DFT results

## NaLiSO (P3m1, trigonal)
PBEsol+D3(BJ) results
unit cell volume (8 atoms): 125.3 Å³

## Bi2TeS2 (Immm, orthorhombic)
r2SCAN+D4 results
conventional cell volume: 321.9 Å³
number of formula units Z: 2

## AgZn2InTe4 (I-4)
DFT-HSE06 results
cell volume (16 atoms): 502.7 Å³
volume per atom: 31.42 Å³

## ordered Mg0.5Zn0.5RuGa (P-3m1, trigonal)
r2SCAN+SOC results
unit cell volume (6 atoms): 85.70 Å³

## Li5Te2Cl (P3m1, trigonal)
HSEsol results
unit cell volume (Z = 1): 177.4 Å³

## ordered SnSi1.5Ge0.5C2 (R3m, rhombohedral)
DFT (LDA) results
cell volume (hexagonal axes, 30 atoms): 432.6 Å³

## CrVSb2 (P-3m1, trigonal)
DFT-PBEsol results
cell volume V (4 atoms): 77.89 Å³

## Ca5Ge3H (I4/mcm, tetragonal)
DFT-r2SCAN results
volume of the unit cell (Z = 4): 860.4 Å³

## LaCo (Cmcm, orthorhombic)
DFT-PBEsol results
unit cell volume (8 atoms): 172.2 Å³

## YAgS2 (P-42_1m, tetragonal)
DFT-PBEsol results
cell volume V (Z = 2): 168.0 Å³
volume per atom: 21.00 Å³

## Ba4SbTe2I (P2, monoclinic)
DFT-PBEsol results
remark: doubtful: it relaxed to a cell whose proportions differ from the given one's by over 8%
cell volume: 679.7 Å³
number of formula units Z: 2
volume per atom: 42.48 Å³

## SrCa2Tl4O9 (R32, rhombohedral)
DFT-PBEsol results
cell volume V (hexagonal axes, Z = 3): 733.4 Å³

## BiInAs2 (R3m, rhombohedral)
r2SCAN+rVV10 results
unit cell volume (hexagonal axes, Z = 3): 297.3 Å³
volume per atom: 24.77 Å³

## SrPdAlSi2 (I-4m2, tetragonal)
DFT (LDA) results
unit-cell volume: 178.2 Å³
number of atoms in the cell: 10

## MgHf3Mo (P3, trigonal)
DFT-r2SCAN results
unit cell volume: 1574 Å³
number of formula units Z: 15

## Hg4SeTe3 (P3m1, trigonal)
DFT-r2SCAN results
volume of the conventional unit cell: 272.2 Å³
number of formula units Z: 1